First-principles data

[DFT-r2SCAN] K7BaHfNb7O24 [R3m, #160]: maximum longitudinal piezoelectric constant e_33 = 5.50 C/m², highest longitudinal piezoelectric charge constant = 50.4 pC/N, highest longitudinal piezoelectric g constant = 82.6 mV m/N, max. piezoelectric shear coefficient d_shear = 98.2 pC/N, hydrostatic piezoelectric coefficient d_h = 16.7 pC/N, highest piezoelectric coupling k² for thickness-longitudinal vibration = 33.9 %